| compound | space group | case | theory | result |
|---|---|---|---|---|
| Sr2FeH6 | Fm-3m, cubic | 57Fe Mössbauer effect | r2SCAN | iron isomer shift referenced to α-Fe foil 0.07 mm/s; quadrupole splitting (QS) at the Fe site 0.00 mm/s |
| delta-FeAl3Si2 | Pbcn, orthorhombic | 57Fe Mössbauer effect | r2SCAN | iron isomer shift referenced to α-Fe foil 0.13 mm/s; quadrupole splitting (QS) at the Fe site 0.17 mm/s; Vzz(Fe) 0.97 ×10²¹ V/m²; asymmetry parameter of the electric field gradient at Fe 0.50 |